Simulation summary

Calculations on monoclinic GeSiN2O in Cm with SevenNet-0 (machine-learned potential) yield a volume of the conventional unit cell (Z = 2) of 133.0 Å³ and a volume per atom of 13.30 Å³.
With PET-OMAD-S (machine-learned potential), we obtain for rhombohedral NbBSi2 in R3m a volume of the conventional unit cell (hexagonal axes, Z = 3) of 161.8 Å³.
Calculations on tetragonal AlCuHf in P4/nmm with DFT-r2SCAN yield a volume of the conventional unit cell (6 atoms) of 99.26 Å³.
Calculations on rock-salt cadmium oxide with DFT-PBE yield a volume of the conventional unit cell of 109.3 Å³ and a number of formula units Z of 4.
With r²SCAN+SOC, we obtain for orthorhombic ordered Mg0.5Cd0.5ZnZr in Imma a volume of the conventional unit cell of 463.7 Å³ and a number of atoms in the cell of 24.
Calculations on monoclinic VLi2O3 in Cc with r²SCAN+U yield a volume of the conventional unit cell of 201.8 Å³ and a number of atoms in the cell of 24.
With r²SCAN+D3(BJ), we obtain for rhombohedral ordered In0.5Ga0.5S0.75Se0.25 in R3m a volume of the conventional unit cell (hexagonal axes) of 593.9 Å³ and a number of atoms in the cell of 24.
Calculations on Mo2Al3 in I4/mmm with DFT-PBEsol yield a volume of the conventional unit cell (10 atoms) of 151.1 Å³.
With PET-OMAD-S (machine-learned potential), we obtain for tetragonal Al3Cu3NbMo in P4mm a volume of the conventional unit cell (Z = 1) of 112.3 Å³.
Calculations on trigonal Ti2SnSr3O9 in P-3m1 with rigid-ion Morse (force field) yield a volume of the conventional unit cell (Z = 1) of 187.7 Å³.
Calculations on Sr2NiZnN in P4/mmm with DFT-HSE06 yield a volume of the conventional unit cell (5 atoms) of 105.9 Å³.
Calculations on tetragonal Al5Cu3Ni2 in P4/mmm with DFT (LDA) yield a volume of the conventional unit cell (Z = 1) of 119.4 Å³.
Calculations on monoclinic SnInBr3 in C2/m with BEEF-vdW yield a volume of the conventional unit cell of 781.4 Å³ and a number of formula units Z of 4.
Calculations on orthorhombic Pd5CaAs2 in Immm with DFT-r2SCAN yield a volume of the conventional unit cell (16 atoms) of 281.8 Å³.
Calculations on monoclinic Al4InZnAs5Te in Pc with DFT-r2SCAN yield a volume of the conventional unit cell of 590.4 Å³ and a number of formula units Z of 2.
With DFT-r2SCAN, we obtain for orthorhombic W2N (ditungsten nitride) in Pnnm a volume of the conventional unit cell of 73.43 Å³ and a number of formula units Z of 2.